- Sr(N3)2 in Fddd, #70: r²SCAN cell volume V 835.0 Å³, number of atoms in the cell 56
- RbVCrO6 in Imma, #74: RPBE cell volume V 494.6 Å³, number of atoms in the cell 36
- AgCoO2 in R-3m, #166: SevenNet-0 (machine-learned potential) unit-cell volume (hexagonal axes, Z = 3) 130.3 Å³, volume per atom 10.86 Å³
- Au3O2(CO3)2 in P21/c, #14: r²SCAN unit cell volume 354.9 Å³, number of formula units Z 2